formula; space group; theory; result
TaRu3; P-6m2; DFT-r2SCAN; "average on-site harmonic force constant for tantalum 197 N/m; average on-site harmonic force constant for ruthenium 201 N/m"
rhombohedral ErO6RhSr3; No. 167; DFT-r2SCAN; "average on-site harmonic force constant for strontium 120 N/m; average on-site harmonic force constant for erbium 302 N/m; average on-site harmonic force constant for rhodium 497 N/m; average on-site harmonic force constant for oxygen 160 N/m"